{"compound": "chromium aluminum silicide (Cr4AlSi)", "space_group": "P4/mmm", "method": "DFT (r2SCAN)", "N_3d(E_F) of Cr in states/(eV·Cr atom)": 0.56, "N_3p(E_F) of Al in states/(eV·Al atom)": 0.032, "N_3p(E_F) of Si in states/(eV·Si atom)": 0.12}
{"compound": "Y4Bi2SbAs", "space_group": "P2/m", "method": "r2SCAN+rVV10", "N_4p(E_F) of As in states/(eV·As atom)": 0.060}